According to DFT-r2SCAN, BaNi3As3 (#223) has a barium 5d density of states at the Fermi energy per eV per barium atom of 0.31, a nickel 3d density of states at the Fermi energy per eV per nickel atom of 0.82, an arsenic 4s density of states at the Fermi energy per eV per arsenic atom of 0.066 and an arsenic 4p density of states at the Fermi energy per eV per arsenic atom of 0.57.
At the PET-OMat-S (machine-learned potential) level, InAl2GaAsPSb2 (#1) (m/n superlattice, m = 2, n = 2) shows a V/N of 27.2 Å^3/atom.
At the DFT-r2SCAN level, Mg2ZnBN3 (#194) (T = 300 K) shows a third-order force as a percentage of the second-order force for classical thermal displacements of 17, a four-phonon percentage of the total scattering rate of heat-carrying phonons of 8 and a coherences' conductivity κC as a percentage of total lattice thermal conductivity of 1.
According to DFT-r2SCAN, Pd5InBi (#123) has a real relative permittivity (n² − k²) at 633 nm of -14 and an imaginary part of the dielectric function at 633 nm of 22.
At the DFT-r2SCAN level, dihafnium silicide (#194) shows an average atomic basin volume of hafnium from Bader analysis of 16.2 Å3 and an average atomic basin volume of silicon from Bader analysis of 22.2 Å3.
According to DFT-r2SCAN, SrAuIn2 (#11) has a density of states at the Fermi level with spin-orbit coupling of 0.39 per eV per atom.
According to DFT-HSE06, Cl replacing S (Cl_S) in TbSF (#129) (remark: 4f levels left out) has a (1+/0) level relative to the valence band maximum of 2.15 eV and a donor ionization energy (1+/0) of 0.02 eV.
At the DFT-r2SCAN level, LaSc2Zn (#123) shows a CIELAB lightness of 82, a CIE 1976 a* coordinate of -4, a CIE 1976 b* coordinate of -1 and a metric chroma C*ab of 5.
At the r2SCAN+rVV10 level, CsPbScI6 (P312) shows a V/N of 49.0 Å^3/atom.
At the DFT-r2SCAN level, Mn3CoNiB5 (#63) shows a maximum local magnetic moment of 2.39 μB, a saturation magnetic polarisation Js of 0.00 T, an absolute DOS spin polarization at EF of 0.00 % and a magnetic energy difference ΔE = E_other − EFM (lowest-energy other order) of -5 meV per magnetic atom.
At the DFT-PBEsol level, Pd4Cu3Ga2 (#164) shows a frequency of the lowest Γ-point optical mode (negative values denote imaginary frequencies) of 77.01 1/cm.
At the r2SCAN+rVV10 shifted to the HSE06 gap level, CsScP2Se4S3 (#5) shows a calculated energy difference ΔE (absorption onset minus band gap) of 0.15 eV, a direct absorption onset at α = 10 μm⁻¹ of 3.21 eV, an optical absorption coefficient for vertical transitions at a wavelength of 589 nm of 0.00 per μm and a theoretical maximum power conversion efficiency of a 0.5 μm thick solar cell from direct absorption of 9.9 %.
According to r2SCAN+rVV10, PbMg(CO3)2 (#148) has a V/N of 11.4 Å^3/atom.
At the r2SCAN+rVV10 level, a Li2Co3NbO8(10-10) slab (#186) shows a surface electron affinity (semilocal DFT) of 3.55 eV and a surface semi-local DFT ionization potential (IP) of 4.96 eV.
According to DFT-r2SCAN, La2NiPd4Ga3 (#115) has a V/N of 19.1 Å^3/atom.
At the DFT-r2SCAN level, MnPd4 (Cmmm) shows an incompressibility of 166 GPa.